First-principles data

Task: estimate the DFT (r2SCAN) result for tetragonal Mg$_{3}$BN$_{3}$ (No. 123).
Answer: m$_{e}$* in the ab plane 0.27 mₑ and m$_{e}$* along c 0.55 mₑ

Task: estimate the r²SCAN+rVV10 result for monoclinic C$_{14}$H$_{12}$N$_{2}$O$_{2}$ (No. 14).
Answer: conduction-band effective mass along the bc-plane normal 2.5 mₑ, m$_{e}$* along c 20 mₑ and conduction-band effective mass along b 25 mₑ

Task: estimate the r²SCAN+rVV10 result for C18H18BNO (P-1).
Answer: m$_{e}$* at 18° from [110] 5.8 mₑ, effective electron mass at 27° to the b* axis 6.8 mₑ and m$_{e}$* at 9° from [1$\bar{1}$$\bar{1}$] 13 mₑ

Q: What does r²SCAN+rVV10 give for monoclinic Hg$_{3}$TaSe$_{2}$F$_{6}$ (No. 12)?
A: The conduction-band effective mass along b is 0.86 mₑ, the effective electron mass at 12° to the a direction is 1.9 mₑ and the electron effective mass along a direction 12° from the reciprocal axis c* is 3.2 mₑ.

Q: What does DFT (r2SCAN) give for CuMnPa2O8 (P1)?
A: The m$_{e}$* at 6° from [1$\bar{1}$0] is 4.3 mₑ, the effective mass of electrons at an angle of 12° to the crystallographic c axis is 10 mₑ and the m$_{e}$* at 16° from [111] is 36 mₑ.

Q: What does DFT (r2SCAN) give for monoclinic Li$_{6}$AtBr$_{5}$ (No. 12)?
A: The electron effective mass along a direction 3° from the reciprocal axis c* is 0.34 mₑ and the effective electron mass m*$_{e}$ (⊥ to that direction) is 0.35 mₑ.

Q: What does DFT (r2SCAN) give for tetragonal SmBi$_{2}$O$_{4}$Cl (No. 123)?
A: The m$_{e}$* in the ab plane is 0.25 mₑ and the m$_{e}$* along c is 0.49 mₑ.

Task: estimate the DFT (r2SCAN) result for rhombohedral Na$_{3}$Sc$_{3}$SnO$_{8}$ (No. 166).
Answer: m$_{e}$* in the ab plane 0.44 mₑ and m$_{e}$* along c 1.1 mₑ